DFT results

Within hybrid DFT (HSE06), W substituting for Ti in MgTiPt6 (P4/mmm) (1 in 4) is found to have a substitution energy of 2.5 eV. Within r2SCAN+rVV10 with HSE06 band edges, Ni₃Se₂(101̄1) (R32) on top of BaNiO₃(112̄0) (P6₃/mmc) (remark: this method failed a lab check: a barrier's change between two metals on one substrate) is found to have a Schottky barrier height for electrons of 0.430 eV and a Schottky barrier height for holes of 2.77 eV. Within DFT (r2SCAN), FeZn5 (Cm) is found to have a g(EF) of 0.37 per eV per atom. Within DFT (r2SCAN), intermetallic Ta₃Fe (P2₁/m, No. 11) is found to have a plasma frequency of 3.74 eV, a √⟨v_F²⟩ of 3.85 ×10⁵ m/s, a resistivity–mean free path product (ρλ) of 14.2 ×10⁻¹⁶ Ω m², a lowest free-carrier plasma energy of 2.29 eV, a plasma frequency along the direction where it is highest of 5.23 eV and a product of resistivity and electron mean free path along the most favourable axis of 7.71 ×10⁻¹⁶ Ω m².